Simulation summary

| crystal | space group | system | functional | result |
|---|---|---|---|---|
| Y2PtZn3 | Pmm2 | - | r²SCAN | energy above hull 36 meV/atom; cohesive energy 3.77 eV/atom; states at Fermi level 0.55 per eV per atom; unenhanced Sommerfeld coefficient 7.86 mJ/(mol K²); density 7.88 g/cm³; formation energy with spin-orbit coupling -0.703 eV/atom |
| MgNiGaO4 | Imma | - | PBEsol+DMFT | electronic heat capacity coefficient γ 27.279 mJ/(mol K²) |
| MgNbRuIr | F-43m | - | PBEsol | lowest optical phonon at the zone centre (negative if imaginary) 183.3 cm⁻¹; mean linear thermal expansion coefficient at 300 K 6.632 10⁻⁶/K; mean Grüneisen parameter at 300 K 1.758; heat capacity at constant pressure at 300 K 91.96 J/(mol K); entropy at 298.15 K 113.16 J/(mol K) |
| PaIrPd2 | P4/mmm | - | r²SCAN | energy above hull 0.0 meV/atom; cohesive energy 6.27 eV/atom; states at Fermi level 0.21 per eV per atom; unenhanced Sommerfeld coefficient 1.96 mJ/(mol K²); density 15.35 g/cm³; formation energy with spin-orbit coupling -0.872 eV/atom |
| MnInCr4Se8 | F-43m | - | r²SCAN | isochoric heat capacity (50 K) 101 J/(mol K); isochoric heat capacity (100 K) 223 J/(mol K); isochoric heat capacity (200 K) 307 J/(mol K); isochoric heat capacity (298 K) 329 J/(mol K); isochoric heat capacity (600 K) 344 J/(mol K); isochoric heat capacity (1000 K) 347 J/(mol K) |
| Zr5Bi3N | P6_3/mcm | - | r²SCAN | energy above hull 65 meV/atom; cohesive energy 5.19 eV/atom; states at Fermi level 0.68 per eV per atom; unenhanced Sommerfeld coefficient 14.40 mJ/(mol K²); density 9.66 g/cm³; formation energy with spin-orbit coupling -0.699 eV/atom |
| Ta3W | P4/mmm | - | r²SCAN | isochoric heat capacity (50 K) 36.4 J/(mol K); isochoric heat capacity (100 K) 74.0 J/(mol K); isochoric heat capacity (200 K) 92.0 J/(mol K); isochoric heat capacity (298 K) 96.4 J/(mol K); isochoric heat capacity (600 K) 98.8 J/(mol K); isochoric heat capacity (1000 K) 99.6 J/(mol K) |
| Ti6Mo5Ni | Cmmm | - | r²SCAN | energy above hull 70 meV/atom; cohesive energy 5.18 eV/atom; states at Fermi level 1.05 per eV per atom; unenhanced Sommerfeld coefficient 29.8 mJ/(mol K²); density 7.49 g/cm³ |
| Cu2PtNiAl4 | P4/mmm | - | PBEsol+DMFT | electronic heat capacity coefficient γ 4.352 mJ/(mol K²) |
| NbRuRhGa | I-4m2 | - | r²SCAN | energy above hull 55 meV/atom; cohesive energy 5.83 eV/atom; states at Fermi level 0.29 per eV per atom; unenhanced Sommerfeld coefficient 2.76 mJ/(mol K²); density 10.34 g/cm³ |
| C4H12O3P2 | C2/c | - | r2SCAN+rVV10 | isochoric heat capacity (50 K) 46 J/(mol K); isochoric heat capacity (100 K) 97 J/(mol K); isochoric heat capacity (200 K) 164 J/(mol K); isochoric heat capacity (298 K) 212 J/(mol K); isochoric heat capacity (600 K) 323 J/(mol K); isochoric heat capacity (1000 K) 401 J/(mol K) |
| TaCoIr | Pmm2 | - | PBEsol+DMFT | electronic heat capacity coefficient γ 4.680 mJ/(mol K²) |
| Cu6Sn5 co-doped with Au (6 of 12 Cu sites) and Zn (4 of 10 Sn sites) | - | - | r²SCAN | volume change on forming from the elements 1.18 %; heat of formation -0.111 eV/atom; energy above competing phases 0.033 eV/atom |
| BaMg3Pd | Pm-3m | - | r²SCAN | energy above hull 30 meV/atom; cohesive energy 2.58 eV/atom; states at Fermi level 0.58 per eV per atom; unenhanced Sommerfeld coefficient 6.80 mJ/(mol K²); density 3.81 g/cm³ |
| NaCuGe | I4/mmm | temperature: 300 | PET-OMAD, anharmonic (SCPH), at 300 K, on a structure that the potential relaxed and DFT didn't | volume at 300 K by SCPH in a learned potential 19.35 Å³ per atom; vibrational entropy at 300 K by SCPH in a learned potential 111.3 J/(mol K) |
| Ca3IrIn | Fmmm | - | r²SCAN | energy above hull 57 meV/atom; cohesive energy 3.57 eV/atom; states at Fermi level 0.56 per eV per atom; unenhanced Sommerfeld coefficient 6.65 mJ/(mol K²); density 5.32 g/cm³; formation energy with spin-orbit coupling -0.399 eV/atom |